Calculated properties

SmCuAs2 in P4/nmm
functional: DFT (r2SCAN)
volume of the conventional unit cell: 155.0 Å³
number of formula units Z: 2

La2TiAu4O2 in Cmcm
functional: DFT (r2SCAN)
unit-cell volume (36 atoms): 682.6 Å³
volume per atom: 18.96 Å³

Fe7Ge3 in R-3m
functional: DFT-PBEsol
unit cell volume (hexagonal axes, 30 atoms): 336.0 Å³
volume per atom: 11.20 Å³

TiTaRe4 in F-43m
functional: SOGGA
conventional cell volume (Z = 4): 380.8 Å³

ordered PbS0.5Se0.5 in R-3m
functional: AM05
cell volume V (hexagonal axes, 12 atoms): 334.0 Å³
volume per atom: 27.83 Å³

Ag3InHfO5 in Cc
functional: DFT (r2SCAN)
conventional cell volume (80 atoms): 1191 Å³

orthorhombic EuMnO3
functional: LAK
cell volume V: 232.4 Å³
number of formula units Z: 4

weissbergite (TlSbS2)
functional: DFT (r2SCAN)
cell volume V: 447.4 Å³
number of formula units Z: 4